Computed values

We ran r2SCAN-L on MnRhF6 [R-3] (remark: not the ground state) and found that its total magnetic moment per atom is 0.5 μB/atom. We ran r2SCAN+rVV10 on As/Sb site exchange in monoclinic Ba<sub>5</sub>Sb<sub>5</sub>As<sub>2</sub> [C2/m, monoclinic] (charge: 0) and found that its ΔE for site exchange of a nearby atom pair is -0.05 eV.